First-principles data

Calculations on PdPtSi (P4/nmm) with N12 yield a unit cell volume (6 atoms) of 88.16 Å³.

Calculations on InAlPBi (Pmm2) with revPBE+D3(BJ) yield a unit cell volume of 111.6 Å³, a number of formula units Z of 1 and a volume per atom of 27.91 Å³.

Calculations on Ca3IrO6 (Fm-3m) with r2SCAN-L yield a unit cell volume of 540.4 Å³ and a number of atoms in the cell of 40.

Calculations on AgC4N3 (Ima2) with r2SCAN meta-GGA yield a unit cell volume of 500.2 Å³, a number of formula units Z of 4 and a volume per atom of 15.63 Å³.

With GGA-PBEsol, we obtain for Mg4CeNdSi4 (I4/mmm) a unit cell volume (Z = 2) of 405.3 Å³.

With GGA-PBE, we obtain for RbNdTe4 (P4/nbm) a unit cell volume (Z = 2) of 453.0 Å³ and a volume per atom of 37.75 Å³.

Calculations on CrCo2Ni9 (P4/mmm) with r2SCAN meta-GGA (remark: doubtful) yield a unit cell volume of 129.6 Å³ and a number of formula units Z of 1.

Calculations on KLaZr2O6 (P4/mmm) with GGA-PBEsol yield a unit cell volume of 139.2 Å³ and a number of atoms in the cell of 10.